Q: What does DFT-PBEsol give for ordered CsSnTe2.5S0.5 in #1 (remark: doubtful)?
A: The static dielectric constant is 17.0.

Q: What does DFT-r2SCAN give for Ba2GeO4 in #62?
A: The static dielectric constant is 10.7.

Task: estimate the r2SCANh result for CaHfN2 in #166.
Answer: static dielectric constant 57.5

Task: estimate the DFT-PBEsol result for CsAu in Pm-3m (at 4 GPa) (remark: doubtful).
Answer: static dielectric constant 9.9

Task: estimate the r2SCAN and r2SCAN+rVV10 result for Rb2Hg2PdBr8 in #12.
Answer: static dielectric constant 9.1

Task: estimate the r2SCAN and r2SCAN+rVV10 result for RbAuTe in #51.
Answer: static dielectric constant 9.0

Task: estimate the r2SCAN and r2SCAN+rVV10 result for CaBiCuSe3 in #11.
Answer: static dielectric constant 31.3

Q: What does r2SCAN+rVV10 and HSE06 give for NbP2S6 in #1?
A: The static dielectric constant is 12.7.

Task: estimate the DFT-r2SCAN result for ordered Mg0.5Cd0.5S0.5Se0.5 in #156 (+2% (0001) biaxial strain).
Answer: static dielectric constant 8.1

Q: What does DFT-r2SCAN give for SrCa2O3 in #164?
A: The static dielectric constant is 15.3.

Task: estimate the DFT-PBEsol result for InS in #58 (-0.5% (100) biaxial strain).
Answer: static dielectric constant 18.0

Task: estimate the r2SCAN and r2SCAN+rVV10 result for KPrSiSe4 in #4.
Answer: static dielectric constant 9.8

Task: estimate the DFT-PBEsol result for AcKSe2 in #166 (under biaxial strain of -3% in the (0001) plane, other dimensions fixed).
Answer: static dielectric constant 11.2

Task: estimate the DFT-PBEsol result for InGa2BP3Sb in #38 (remark: doubtful).
Answer: static dielectric constant 14.1

Task: estimate the B3LYP result for Mn4Nb2O9 in P-3c1.
Answer: static dielectric constant 20.3
Experiment gives Mn4Nb2O9 (P-3c1) a static permittivity of 16 (at microwave frequency).

Q: What does r2SCAN+U and HSE06 give for BaNi2Sn2O7 in #139?
A: The static dielectric constant is 14.8.

Task: estimate the DFT-r2SCAN result for RbAuS in #63.
Answer: static dielectric constant 8.4

Q: What does r2SCAN and r2SCAN+rVV10 give for Sr5P8 in C2/m?
A: The static dielectric constant is 17.1.

Q: What does r2SCAN+D4 give for Li2RbPS4 in #121?
A: The static dielectric constant is 7.0.

Q: What does DFT-PBEsol give for ordered CaZnS1.5Se0.5 in #6?
A: The static dielectric constant is 10.5.

Task: estimate the DFT-PBEsol result for CsRbZnTe in #216.
Answer: static dielectric constant 14.3

Task: estimate the DFT-r2SCAN result for Na5ReO6 in #12.
Answer: static dielectric constant 13.3

Task: estimate the r2SCAN+U and HSE06 result for BiCoF6 in #2.
Answer: static dielectric constant 13.1

Q: What does r2SCAN and r2SCAN+rVV10 give for ordered ZnTe0.5Se0.5 in #160?
A: The static dielectric constant is 10.1.

Task: estimate the DFT-PBEsol result for BaEr2ZnO5 in #62.
Answer: static dielectric constant 19.8
Experimentally, it has a static permittivity of 16.3 (ceramic, at 9.9 GHz).

Q: What does DFT-PBEsol give for K2PtS2 in #71 (+2% (010) biaxial strain)?
A: The static dielectric constant is 10.1.

Task: estimate the r2SCAN and HSE06 result for Ba3Y2Cu2PtO10 in #12.
Answer: static dielectric constant 14.9

Task: estimate the DFT-r2SCAN result for BaZn2O3 in #71.
Answer: static dielectric constant 24.3

Q: What does BLYP give for AgPN2 in #122?
A: The static dielectric constant is 12.7.

Q: What does r2SCAN and r2SCAN+rVV10 give for CaYAuTe3 in #11?
A: The static dielectric constant is 19.3.

Q: What does r2SCAN+D3(BJ) give for Ra2ScSbO6 in Fm-3m?
A: The static dielectric constant is 19.4.

Task: estimate the r2SCANh result for CaSn3S4 in #146.
Answer: static dielectric constant 23.7